- BiSbO4 (bismuth antimonate) in Cmc2_1: r²SCAN unit cell volume (Z = 4) 319.8 Å³
- LiPd5PtCd in P4/mmm: r²SCAN unit cell volume 120.6 Å³, number of atoms in the cell 8
- KTaF6 (potassium hexafluorotantalate(V)) in Fm-3m: LDA unit cell volume 689.0 Å³, number of atoms in the cell 32
- Rb2CdCl4 (rubidium tetrachlorocadmate) in I4/mmm: r2SCAN+rVV10 unit cell volume 430.9 Å³, number of formula units Z 2, volume per atom 30.78 Å³
- Sr7CaRh2O12 in R32: r²SCAN unit cell volume (hexagonal axes) 953.7 Å³, number of formula units Z 3
- AuSbSe2 in R-3m: r²SCAN unit cell volume (hexagonal axes) 277.6 Å³, number of formula units Z 3
- MoAl3B8 in R-3m: r²SCAN unit cell volume (hexagonal axes) 621.4 Å³, number of formula units Z 6
- NaSnSb in P6_3mc: GGA-PBEsol unit cell volume 186.0 Å³, number of atoms in the cell 6
- In2Ga3AlSb6 in P3m1: r2SCAN+rVV10 unit cell volume (Z = 1) 367.8 Å³
- Li3Te2 in P4mm: GGA-PBEsol unit cell volume (Z = 1) 116.7 Å³, volume per atom 23.34 Å³
- Li2PrMg3Bi4 in P-3m1: r²SCAN unit cell volume (10 atoms) 282.1 Å³
- ordered Mg0.25Cd0.5Zn0.25O in R3m: r²SCAN unit cell volume (hexagonal axes, 24 atoms) 334.5 Å³